Simulation summary

- La2Ni3ZnSi4 (space group P-4m2, No. 115): r²SCAN field gradient Vzz (La) 5.89 ×10²¹ V/m², field gradient's asymmetry (La) 0.54, quadrupole coupling size (La) 29.4 MHz, highest NQR line (La) 6.10 MHz, field gradient Vzz (Zn) -2.44 ×10²¹ V/m², field gradient's asymmetry (Zn) 0.00
- Ca2FeTeO6 (space group P-1, No. 2): r2SCAN+U electrons per atom (filled shells, Fe 3d) 6.2, band centre from the valence band top (filled shells, Fe 3d) -3.35 eV, electrons per atom (filled shells, Te 5s) 0.7, band centre from the valence band top (filled shells, Te 5s) -10.81 eV, electrons per atom (filled shells, Te 5p) 1.2, band centre from the valence band top (filled shells, Te 5p) -6.93 eV
- a-Ir–Ti–Zr (39 at.% Ir, 33 at.% Ti and 28 at.% Zr): r²SCAN (remark: a learned potential made the glass) harmonic heat capacity (500 K) 0.210 J/(g K), harmonic heat capacity (600 K) 0.211 J/(g K)
- Mg6SeS5 (space group C2/m, No. 12), interstitial Mg (Mg_{i}), at the allowed chemical potentials that minimize its formation energy: r2SCAN with HSE06 band edges (remark: further charges may be stable) formation energy with Fermi level at valence band top (charge +2) -1.76 eV, formation energy with Fermi level at valence band top (charge +1) 1.23 eV
- La2Mn3Cu9P7 (space group P-6, No. 174): r²SCAN shear modulus 58.6 GPa, Young's modulus 150 GPa, Poisson ratio 0.28, density 6.58 g/cm³, hydrostatic bulk modulus 113 GPa, universal anisotropy index 0.04
- CePdCl6 (space group P-1, No. 2): r2SCAN+rVV10 band centre from the valence band top (filled shells, Cl 3p) -2.47 eV
- Pb4ZnTiNb2O12 (space group Pm): r²SCAN mean Bader basin volume (Pb) 20.4 Å³, mean Bader basin volume (Zn) 8.9 Å³, mean Bader basin volume (Ti) 7.2 Å³, mean Bader basin volume (Nb) 9.4 Å³, mean Bader basin volume (O) 12.9 Å³
- U2RuC2 (space group I4/mmm), (110) surface: r²SCAN work function 2.76 eV
- SrNi6Si4 (space group P-6m2, No. 187): r²SCAN interband ε2 (3 eV) 9.9, interband ε2 (5 eV) 8.8
- Cs2SnSe3 (space group C2/m, No. 12), electron carriers: HSE06 + spin-orbit coupling Seebeck coefficient at 300 K (doping 1e+18 per cm³) -459 μV/K, Seebeck coefficient at 300 K (doping 1e+19 per cm³) -275 μV/K, Seebeck coefficient at 300 K (doping 1e+20 per cm³) -144 μV/K, Seebeck coefficient at 300 K (doping 1e+21 per cm³) -61 μV/K
- C12H9Ag3As2N2O12 (space group P-1, No. 2): r2SCAN + spin-orbit coupling valence spin splitting 0.00 meV, valence spin splitting coefficient α 0.00 eV Å, conduction spin splitting 0.00 meV, conduction spin splitting coefficient α 0.00 eV Å
- YCo2Ga3 (space group P6/mmm, No. 191): r²SCAN field gradient Vzz (Y) 11.8 ×10²¹ V/m², field gradient's asymmetry (Y) 0.00, field gradient Vzz (Co) 4.96 ×10²¹ V/m², field gradient's asymmetry (Co) 0.00, quadrupole coupling size (Co) 50.4 MHz, highest NQR line (Co) 10.8 MHz
- Y2Rh2Au (space group P4/mbm): r²SCAN resistivity times mean free path along worst axis 18.3 ×10⁻¹⁶ Ω m²
- defect chalcopyrite zinc thiogallate: HSE theoretical band gap 3.49 eV
- Hf2TiCN (space group R3m, No. 160): vdW-DF-cx density of states within about 0.2 eV of the Fermi level 0.673 states/eV per atom
- Ru2Rh4In5Ga (space group I4mm, No. 107), [110] axis strained uniaxially by +3%: r²SCAN density of states within about 0.4 eV of the Fermi level 0.395 states/eV per atom, energy relative to the unstrained cell 6.430 meV/atom, uniaxial stress, positive in tension 4.134 GPa
- Sr3Pt2 (space group R-3, No. 148): r2SCAN+rVV10 bulk modulus 41 GPa
- V3SbO10 (space group P1, No. 1): r2SCAN+rVV10 shear modulus 78 GPa, Young's modulus 196 GPa
- MgCdPt2In2 (space group P-4m2, No. 115), -1% equibiaxial strain in (001): GGA-PBEsol (remark: without LO-TO splitting) highest zone-center phonon 240 cm⁻¹
- Cs2YCuBr6 (space group Fm-3m, No. 225): HSE theoretical least direct gap 4.34 eV, theoretical band gap with spin-orbit coupling 4.12 eV
- Y3ScO (space group Pm-3m, No. 221): HSE formation energy -1.12 eV per atom
- ScZr3Sn2C2 (space group P3m1, No. 156): PBEsol + spin-orbit coupling superconducting temperature at other mu star (0.10) 0.00 K, superconducting temperature at other mu star (0.16) 0.00 K
- TaMo4Se10 (space group P1, No. 1): HSE06+D3(BJ) theoretical band gap 0.00 eV
- Ag3Bi2SnTe6 (space group C2/m, No. 12): r2SCAN+rVV10 states at the Fermi level per eV per atom of its element (Ag 4d) 0.048, states at the Fermi level per eV per atom of its element (Bi 6s) 0.029, states at the Fermi level per eV per atom of its element (Bi 6p) 0.060, states at the Fermi level per eV per atom of its element (Sn 5s) 0.26, states at the Fermi level per eV per atom of its element (Sn 5p) 0.044, states at the Fermi level per eV per atom of its element (Te 5s) 0.006
- ScPdNi4 (space group F-43m, No. 216), [110] axis strained uniaxially by -1.5%: HSE theoretical band gap 0.00 eV
- Pd3Se2 (space group R32, No. 155), under 7.5 GPa: r²SCAN lowest optical phonon at the zone centre (negative if imaginary) 127.4 cm⁻¹
- Cu2ZrTeSe2 (space group C2/m, No. 12): r²SCAN electron effective mass 0.71 electron masses
- Bi3InMo2O12 (space group C2/c, No. 15), Mo-on-In antisite defect (Mo_{In}), at the allowed chemical potentials that minimize its formation energy: r2SCAN with HSE06 band edges formation energy with Fermi level in mid gap -0.93 eV
- Cu3TiO4 (space group P2/m, No. 10): r2SCAN+U (remark: without LO-TO splitting) highest zone-center phonon 783 cm⁻¹
- InGaSe (In content 25%) (space group R3m, No. 160), random-alloy phase: r2SCAN+rVV10 mixing energy 10.5 meV/atom, interaction parameter 0.112 eV per shared site, density 5.16 g/cm³, volume above Vegard's law 0.2 %
- NbCo2Sn (space group Fm-3m, No. 225): HSE formation energy -0.28 eV per atom
- Y2TaPd9 (space group P4/mmm, No. 123): r²SCAN (remark: metallic, and in good metals electrons carry most of the heat) bulk over shear modulus 2.08, longitudinal sound speed 4.86 km/s, transverse sound speed 2.63 km/s, mean sound speed 2.94 km/s, Debye temperature 344 K, minimum lattice thermal conductivity 0.87 W/(m K)